First-principles data

HfZr2TiO8 in I-42m, +2% biaxial strain in (001), no Poisson relaxation by r2SCAN+D3(BJ) => energy relative to the unstrained structure 15.51 meV/atom, average in-plane stress (tensile positive) 10.93 GPa
CrNi3 in Pmmm, (001) in-plane biaxial strain of +1.5% by PET-OMat-S (machine-learned potential) => energy relative to the unstrained structure 6.309 meV/atom, average in-plane stress (tensile positive) 6.137 GPa
Li4Sr4Bi3Sb in I4mm, under uniaxial strain of -0.75% in the [100] direction by PET-OMAD-S (machine-learned potential) => energy relative to the unstrained structure 0.286 meV/atom, uniaxial stress (+ tensile, − compressive) -0.449 GPa
K2SrSnS4 in I-42m, (001) in-plane biaxial strain of -1.5% by r2SCAN+D3(BJ) => energy relative to the unstrained structure 2.222 meV/atom, average in-plane stress (tensile positive) -0.930 GPa